{"formula": "tetragonal Rh6CuNiAl4", "sg": "I4/mmm, #139", "case": "biaxial ε_∥ = +2.4%, (001) plane", "xc": "PBEsol+DMFT", "max. long-lived d moment (PM state) [μ_B]": 0.809, "largest unscreened (instantaneous) d-shell local moment [μ_B]": 1.156}
{"formula": "triclinic Mg2CuAs2O8", "sg": "P-1, #2", "case": "neutral Cu on the As site (CuAs), 26-atom host supercell", "xc": "PBEsol+DMFT", "max. long-lived d moment (PM state) [μ_B]": 0.423, "largest unscreened (instantaneous) d-shell local moment [μ_B]": 1.001}
{"formula": "trigonal Mn2Rh3Bi", "sg": "P-3m1, #164", "xc": "PBEsol+DMFT", "max. long-lived d moment (PM state) [μ_B]": 3.963, "largest unscreened (instantaneous) d-shell local moment [μ_B]": 4.059}
{"formula": "monoclinic Ag2ZnSiO4", "sg": "Pc, #7", "case": "Ru-on-Ag substitution (RuAg) (site 2 of 2), Ru doping level: 25%", "xc": "PBEsol+DMFT", "max. long-lived d moment (PM state) [μ_B]": 2.896, "largest unscreened (instantaneous) d-shell local moment [μ_B]": 3.053}
{"formula": "monoclinic Co3AgCu2", "sg": "Pm, #6", "xc": "PBEsol+DMFT", "max. long-lived d moment (PM state) [μ_B]": 1.303, "largest unscreened (instantaneous) d-shell local moment [μ_B]": 1.746, "QP mass enhancement": 4.334}
{"formula": "tetragonal Y3RuZn2", "sg": "P4/mmm, #123", "xc": "PBEsol+DMFT", "max. long-lived d moment (PM state) [μ_B]": 0.077, "largest unscreened (instantaneous) d-shell local moment [μ_B]": 1.448, "QP mass enhancement": 1.024}
{"formula": "orthorhombic TiWSi2", "sg": "Pmn2_1, #31", "xc": "PBEsol+DMFT", "max. long-lived d moment (PM state) [μ_B]": 0.081, "largest unscreened (instantaneous) d-shell local moment [μ_B]": 1.628, "QP mass enhancement": 1.065}
{"formula": "Y5Mo2O12", "sg": "C2/m", "case": "-1.5% uniaxial strain along [100]", "xc": "PBEsol+DMFT", "max. long-lived d moment (PM state) [μ_B]": 0.333, "largest unscreened (instantaneous) d-shell local moment [μ_B]": 1.571}
{"formula": "hexagonal WRh3", "sg": "P6_3/mmc, #194", "xc": "PBEsol+DMFT", "max. long-lived d moment (PM state) [μ_B]": 0.078, "largest unscreened (instantaneous) d-shell local moment [μ_B]": 1.278, "QP mass enhancement": 1.148}
{"formula": "orthorhombic Al4CO4", "sg": "Cmc2_1, #36", "case": "Nb-on-Al substitution (NbAl) (site 3 of 3), Nb doping level: 4.17%", "xc": "PBEsol+DMFT", "max. long-lived d moment (PM state) [μ_B]": 1.769, "largest unscreened (instantaneous) d-shell local moment [μ_B]": 2.134}
{"formula": "hexagonal HfPd2Al", "sg": "P6_3/mmc, #194", "xc": "PBEsol+DMFT", "max. long-lived d moment (PM state) [μ_B]": 0.019, "largest unscreened (instantaneous) d-shell local moment [μ_B]": 0.782, "QP mass enhancement": 1.006}
{"formula": "cubic NiCu", "sg": "Pm-3m, #221", "case": "using the PdCu cell parameters", "xc": "PBEsol+DMFT", "max. long-lived d moment (PM state) [μ_B]": 0.440, "largest unscreened (instantaneous) d-shell local moment [μ_B]": 1.020, "QP mass enhancement": 3.106}
{"formula": "monoclinic double perovskite Sr2CoWO6", "xc": "PBEsol+DMFT", "max. long-lived d moment (PM state) [μ_B]": 2.814, "largest unscreened (instantaneous) d-shell local moment [μ_B]": 2.856}
{"formula": "rhombohedral Mn4GaGe3", "sg": "R3, #146", "case": "biaxial ε_∥ = +3.6%, (10-10) plane", "xc": "PBEsol+DMFT", "max. long-lived d moment (PM state) [μ_B]": 1.871, "largest unscreened (instantaneous) d-shell local moment [μ_B]": 2.604}
{"formula": "tetragonal Co4Zn(100) surface", "sg": "I4/m, #87", "case": "8.3 Å thick layer", "xc": "PBEsol+DMFT", "max. long-lived d moment (PM state) [μ_B]": 1.590, "largest unscreened (instantaneous) d-shell local moment [μ_B]": 1.856, "QP mass enhancement": 3.482}
{"formula": "orthorhombic TiAl2", "sg": "Cmcm, #63", "case": "using the MoAl2 cell parameters", "xc": "PBEsol+DMFT", "max. long-lived d moment (PM state) [μ_B]": 0.192, "largest unscreened (instantaneous) d-shell local moment [μ_B]": 1.669, "QP mass enhancement": 1.162}
{"formula": "trirutile NiTa2O6(001) surface", "case": "9.0 Å thick layer", "xc": "PBEsol+DMFT", "max. long-lived d moment (PM state) [μ_B]": 1.939, "largest unscreened (instantaneous) d-shell local moment [μ_B]": 1.962}
{"formula": "Ni5Cu2Au2", "sg": "Immm", "xc": "PBEsol+DMFT", "max. long-lived d moment (PM state) [μ_B]": 0.338, "largest unscreened (instantaneous) d-shell local moment [μ_B]": 1.019, "QP mass enhancement": 2.384}
{"formula": "trigonal Co4Pd3Ni3", "sg": "P3m1, #156", "xc": "PBEsol+DMFT", "max. long-lived d moment (PM state) [μ_B]": 1.508, "largest unscreened (instantaneous) d-shell local moment [μ_B]": 1.858, "QP mass enhancement": 3.163}
{"formula": "monoclinic NbMn2S6", "sg": "C2/m, #12", "xc": "PBEsol+DMFT", "max. long-lived d moment (PM state) [μ_B]": 2.697, "largest unscreened (instantaneous) d-shell local moment [μ_B]": 3.024}
{"formula": "Ta2WVS8", "sg": "Imm2", "case": "at 1.5 GPa", "xc": "PBEsol+DMFT", "max. long-lived d moment (PM state) [μ_B]": 0.309, "largest unscreened (instantaneous) d-shell local moment [μ_B]": 1.809, "QP mass enhancement": 1.088}
{"formula": "tetragonal CaVO2H", "sg": "P4/mmm, #123", "xc": "PBEsol+DMFT", "max. long-lived d moment (PM state) [μ_B]": 1.725, "largest unscreened (instantaneous) d-shell local moment [μ_B]": 2.169, "QP mass enhancement": 5.052}
{"formula": "scheelite CaWO4", "case": "Mn-on-Ca substitution (MnCa), 1 out of 8", "xc": "PBEsol+DMFT", "max. long-lived d moment (PM state) [μ_B]": 4.885, "largest unscreened (instantaneous) d-shell local moment [μ_B]": 4.897}
{"formula": "orthorhombic SrMoO3", "sg": "Imma, #74", "case": "uniaxial strain ∥ [001]: +0.75%", "xc": "PBEsol+DMFT", "max. long-lived d moment (PM state) [μ_B]": 0.453, "largest unscreened (instantaneous) d-shell local moment [μ_B]": 1.754, "QP mass enhancement": 1.476}
{"formula": "tetragonal V5Te4", "sg": "I4/m, #87", "case": "external pressure of 6 GPa", "xc": "PBEsol+DMFT", "remark": "doubtful: the result may owe much to the strain of another method's geometry", "max. long-lived d moment (PM state) [μ_B]": 0.482, "largest unscreened (instantaneous) d-shell local moment [μ_B]": 1.933, "QP mass enhancement": 1.676}
{"formula": "tetragonal NbSbTe", "sg": "P4/nmm, #129", "xc": "PBEsol+DMFT", "max. long-lived d moment (PM state) [μ_B]": 0.404, "largest unscreened (instantaneous) d-shell local moment [μ_B]": 1.815, "QP mass enhancement": 1.273}